Calculated properties

When FeVO4 (space group Pnc2) is calculated with r²SCAN+U, the cell volume (Z = 2) is 120.6 Å³.
We ran MACE-MPA-0 (machine-learned potential) on AlLa₂O₆Sc (space group I4/m) and found that its cell volume (Z = 2) is 244.3 Å³.
We ran optB88-vdW on AuBi₃In₂ (space group Cm) and found that its cell volume (12 atoms) is 350.9 Å³.
When NiTi5P2S4 (space group Pmma) is calculated with DFT (PBEsol), the cell volume (24 atoms) is 365.3 Å³.
We ran HSE06 hybrid DFT on Hf2NbTl (space group Cmcm) and found that its cell volume is 334.8 Å³, its number of formula units Z is 4 and its volume per atom is 20.92 Å³.
We ran r2SCAN meta-GGA on Ca₂IKO₆ (space group Pmn2₁) and found that its cell volume (Z = 2) is 291.8 Å³.
When Cl₂CuFRb (space group I4/mcm) is calculated with PET-MAD-S 1.6 (machine-learned potential), the cell volume (Z = 4) is 423.0 Å³.
When Mo₂TaTe₈V (space group P3m1) is calculated with r²SCAN+rVV10, the cell volume (Z = 1) is 316.7 Å³ and the volume per atom is 26.40 Å³.
We ran DFT (PBEsol) on AlGaPSb (space group I-4m2) and found that its cell volume (32 atoms) is 776.9 Å³.
We ran r²SCAN+rVV10 on AlO₄P (space group P-1) and found that its cell volume is 165.8 Å³, its number of atoms in the cell is 12 and its volume per atom is 13.82 Å³.
We ran Stillinger-Weber (force field) on CdZn2Se3 (space group Imm2) and found that its cell volume is 291.8 Å³ and its number of formula units Z is 2.
We ran HSE06 hybrid DFT on Bi₇La₉O₁₆Se₈ (space group Amm2) and found that its cell volume (80 atoms) is 1561 Å³.
We ran r2SCAN meta-GGA on Pt₂YZr (space group Amm2) and found that its cell volume is 163.6 Å³ and its number of formula units Z is 2.
We ran r²SCAN+rVV10 on (C₄H₄N₂)(C₆H₂O₄Cl₂) (space group P-1) and found that its cell volume (24 atoms) is 270.7 Å³.
We ran r2SCAN meta-GGA on Lu₂MgO₆Si (space group R-3) and found that its cell volume (hexagonal axes, Z = 3) is 302.4 Å³ and its volume per atom is 10.08 Å³.
We ran HSE06 hybrid DFT on BaO₅Sn₂ (space group P-1) and found that its cell volume (16 atoms) is 261.1 Å³.